First-principles data

When SrCaPBr (space group R3m) is calculated with DSH, the theoretical electronic band gap is 2.82 eV.
When Cs2HgGeCl6 (space group Fm-3m) is calculated with optB88-vdW, the theoretical electronic band gap is 0.63 eV.
When Ag1 Co1 Mg2 (space group No. 123) (using the Mg2PtAg cell parameters) is calculated with PBEsol+SOC, the theoretical electronic band gap is 0.00 eV.
We ran HSE06 on Cs2TlVF6 (space group R-3m) and found that its theoretical electronic band gap is 3.67 eV.
We ran r2SCAN+rVV10 on Cs1 Pb1 Pu1 S3 (space group No. 11) and found that its theoretical electronic band gap is 0.64 eV.
When AuCu2Sn4 (space group C2/m) is calculated with vdW-DF-cx, the theoretical electronic band gap is 0.00 eV.
When SnH3Cl (space group Cmc21) (at 4 GPa) is calculated with vdW-DF-cx, the theoretical electronic band gap is 3.79 eV.
When As1 Ni1 Se1 (space group No. 198) is calculated with r2SCAN+rVV10, the theoretical electronic band gap is 0.00 eV.
We ran AM05 on Ru1 Sr1 Zn1 (space group No. 187) and found that its theoretical electronic band gap is 0.00 eV.
When C5H9NO3S (space group No. 1) (pressurized to 3 GPa) is calculated with mBEEF, the theoretical electronic band gap is 4.48 eV.
As measured, Y2O2S (P-3m1) has a band gap of 4.7 eV. We ran GW (G₀W₀@r2SCAN) on hexagonal Y2O2S (space group P-3m1) and found that its theoretical electronic band gap is 4.85 eV.
We ran TPSS on C1 Ge2 Si5 (space group No. 121) and found that its theoretical electronic band gap is 0.22 eV.
When Ba1 Se4 Tl1 V1 (space group No. 11) is calculated with r2SCAN+rVV10, the theoretical electronic band gap is 1.26 eV.
We ran r2SCAN+rVV10 on Cr1 Ti5 (space group No. 65) and found that its theoretical electronic band gap is 0.00 eV.
We ran HSE06 on LiCeSn2Br8 (space group P2/m) and found that its theoretical electronic band gap is 3.39 eV.
We ran BEEF-vdW on Co2TeSeS2 (space group P21) (2 + 2 superlattice) and found that its theoretical electronic band gap is 0.00 eV.